DFT results

IrNiCuAl (space group P4mm) by MACE-MPA-0 (machine-learned potential) (remark: doubtful: it relaxed to a cell whose proportions differ from the given one's by over 8%) => volume of the unit cell (4 atoms) 50.12 Å³, volume per atom 12.53 Å³
CaPdAl2Si (calcium palladium aluminum silicide) (space group Fmm2) by HSE => volume of the unit cell 370.3 Å³, number of formula units Z 4
W3OsS4 (tungsten osmium sulfide) (space group P-1) by r²SCAN => volume of the unit cell 257.7 Å³, number of atoms in the cell 16
YHfP2 (yttrium hafnium phosphide) (space group R-3m) by PET-MAD-S 1.6 (machine-learned potential) => volume of the unit cell (hexagonal axes) 240.8 Å³, number of atoms in the cell 12
C28H32CdO9 (space group C2) by rVV10 => volume of the unit cell 1283 Å³, number of formula units Z 2
Ni4Zn2Si (space group P4/mmm) by r²SCAN => volume of the unit cell 82.95 Å³, number of formula units Z 1, volume per atom 11.85 Å³
AgAuCuSn (space group P21/m) by PET-OMAD-S (machine-learned potential) => volume of the unit cell (8 atoms) 136.2 Å³
C17H18N2O (space group P2_1) by r2SCAN+rVV10 => volume of the unit cell 664.2 Å³, number of atoms in the cell 76, volume per atom 8.740 Å³
MgYAgAu intermetallic (space group I4/mmm) by SCAN => volume of the unit cell 320.6 Å³, number of formula units Z 4
K2Ce(PO4)2 (space group I41/amd) by optB86b-vdW => volume of the unit cell (Z = 4) 838.2 Å³
LaRhSi2 (lanthanum rhodium silicide) (space group R-3m) by AM05 => volume of the unit cell (hexagonal axes) 226.2 Å³, number of formula units Z 3
Ag3AlS4 (space group Pc) by GGA-PBEsol => volume of the unit cell (Z = 2) 340.9 Å³
Ag9GaSn2 intermetallic (space group P-3m1) by r²SCAN => volume of the unit cell (12 atoms) 219.3 Å³
CuAgBi2O4 (copper silver bismuth oxide) (space group C2/m) by HSE => volume of the unit cell (16 atoms) 287.5 Å³
ScInN2 (scandium indium nitride) (space group R-3m) by r²SCAN => volume of the unit cell (hexagonal axes) 143.9 Å³, number of formula units Z 3, volume per atom 11.99 Å³
Au2LiPO4 (space group I-4) by r²SCAN => volume of the unit cell 198.6 Å³, number of formula units Z 2
V4Pd intermetallic (space group Fmmm) by r²SCAN => volume of the unit cell 271.5 Å³, number of formula units Z 4
Lu4PAsBiSb (space group P2/m) by SOGGA => volume of the unit cell (Z = 1) 192.3 Å³
Sc3N2 (scandium nitride) (space group P-3m1) by HSEsol+SOC => volume of the unit cell 68.73 Å³, number of atoms in the cell 5
CuInS2 (copper indium sulfide) (space group C2/m) by MACE-MPA-0+D3(BJ) (machine-learned potential) => volume of the unit cell (8 atoms) 179.3 Å³
TlCaPS4 (space group P2_1/m) by r2SCAN+rVV10 => volume of the unit cell (Z = 2) 338.9 Å³, volume per atom 24.21 Å³
La3HfSc2Ga6 intermetallic (space group Cmmm) by GGA-PBEsol (remark: doubtful: it relaxed to a cell whose proportions differ from the given one's by over 8%) => volume of the unit cell 515.3 Å³, number of formula units Z 2
AgCu2Al3 (space group C2) by EAM (force field) => volume of the unit cell (Z = 2) 184.1 Å³, volume per atom 15.35 Å³
transjordanite (dinickel phosphide) by r2SCAN+rVV10 => volume of the unit cell (Z = 3) 97.20 Å³